{"formula": "Nb on Ga2AsP(001)", "xc": "r2SCAN with HSE06 band edges", "remark": "this method failed a lab check: a barrier's change between two contacts on one III–V crystal; this method failed a lab check: a barrier's change between two nitrides or other such compounds on Si or Ge", "n-type SBH [eV]": 1.07, "p-type SBH [eV]": 0.74}
{"formula": "TiNbZnSn", "sg": "Pmmm", "case": "neutral Sn-on-Ti antisite, 32-atom cell, from the pure elements", "xc": "PET-MAD-S 1.6 (machine-learned potential)", "defect formation energy [eV]": 1.84}
{"formula": "Mg3 Sn1 Zn2", "sg": "P4/mmm", "xc": "DFT-r2SCAN", "occupation n_3d per Zn atom": 10, "centre of gravity of the occupied Zn 3d states with respect to the Fermi energy [eV]": -7.67, "occupation n_5s per Sn atom": 1.8, "centre of gravity of the occupied Sn 5s states with respect to the Fermi energy [eV]": -7.24, "occupation n_5p per Sn atom": 3.4, "centre of gravity of the occupied Sn 5p states with respect to the Fermi energy [eV]": -3.15}
{"formula": "F4 Li1 S1 Ta1", "sg": "Imm2", "xc": "r2SCANh", "calculated minimum direct energy gap [eV]": 4.76, "mass density [g cm⁻³]": 4.33}
{"formula": "Ti4Os3Be", "sg": "P4/mmm", "case": "(110) surface", "xc": "DFT-r2SCAN", "work function Φ [eV]": 4.70}
{"formula": "Rh1 Sn1", "sg": "P213", "case": "at 300 K", "xc": "DFT-r2SCAN", "remark": "metallic, and in good metals electrons carry most of the heat; the lattice part leaves out scattering by electrons, so may be too high", "Wiedemann–Franz electronic thermal conductivity at 300 K [W/(m·K)]": 15, "lattice thermal conductivity [W/(m·K)]": 3.3, "isotopically pure κ_ph [W/(m·K)]": 3.3, "κ_L at 100 nm grain size [W/(m·K)]": 2.6, "phonon thermal diffusivity [mm²/s]": 1.4, "volumetric specific heat at constant volume [MJ/(m³ K)]": 2.32, "heat-capacity-weighted anharmonic linewidth (% of frequency)": 1.7}
{"formula": "Ga4 Ir5 Y2", "sg": "Fmmm", "case": "193Ir Mössbauer spectrum", "xc": "DFT-r2SCAN", "average isomer shift relative to Ir metal [mm/s]": -0.07}
{"formula": "D022 VNi3", "sg": "I4/mmm", "xc": "DFT-r2SCAN", "plasma frequency [eV]": 3.9, "square root of the mean-square Fermi velocity [×10⁶ m/s]": 0.34, "total density of states at E_F (spin up + spin down) [per eV per atom]": 0.54, "dimensionless electron–phonon coupling (EPC) strength λ": 0.19, "λ_tr": 0.20, "phonon energy at 50% of the integrated transport EPC strength λ_tr [meV]": 26}
{"formula": "Al1 Ge1 S1", "sg": "R-3m", "xc": "DFT-HSE06", "calculated bandgap energy [eV]": 0.89}
{"formula": "Mg2UMoO6", "sg": "R3", "xc": "r2SCAN+U", "energy above the hull (EAH) [meV/atom]": 43, "mass density [g cm⁻³]": 6.62}
{"formula": "As1 Li1 Mg1 O4", "sg": "Pnma", "xc": "DFT-r2SCAN", "electron Fröhlich coupling constant": 2.19, "polaronic binding energy of a conduction electron [meV]": 164, "electron effective mass including polaronic renormalisation [m_e]": 0.78, "hole Fröhlich coupling constant": 5.33, "hole polaron binding energy [meV]": 423, "average LO phonon energy [meV]": 73}
{"formula": "Al1 Ga2 Gd3 Ge2 Ir1", "sg": "Amm2", "xc": "DFT-r2SCAN", "Ge 4s partial density of states at the Fermi level per eV per Ge atom": 0.009, "Ge 4p partial density of states at the Fermi level per eV per Ge atom": 0.077}
{"formula": "Mn3Fe7Co2Pd2", "sg": "P4mm", "case": "on the lattice of Mn3Fe7Pt2Pd2", "xc": "DFT-PBEsol", "DOS within ~0.4 eV of E_F [states/eV per atom]": 1.175, "near-E_F spin polarization [%]": -2.86}
{"formula": "FeAs2O", "sg": "Pmc21", "xc": "r2SCAN+rVV10", "remark": "elastically unstable", "elastic modulus c11 [GPa]": 148, "elastic modulus c12 [GPa]": 18.9, "elastic modulus c13 [GPa]": 52.1, "elastic modulus c22 [GPa]": 31.6, "elastic modulus c23 [GPa]": 20.5, "elastic modulus c33 [GPa]": 106}
{"formula": "Y3Mn2Fe7", "sg": "R-3m", "xc": "DFT-r2SCAN", "electronic DOS at the Fermi energy [per eV per atom]": 0.40}
{"formula": "TiV3C", "sg": "Pnma", "xc": "DFT-r2SCAN", "Ti 3d partial density of states at the Fermi level per eV per Ti atom": 0.82, "V 3d partial density of states at the Fermi level per eV per V atom": 0.72, "C 2p partial density of states at the Fermi level per eV per C atom": 0.075}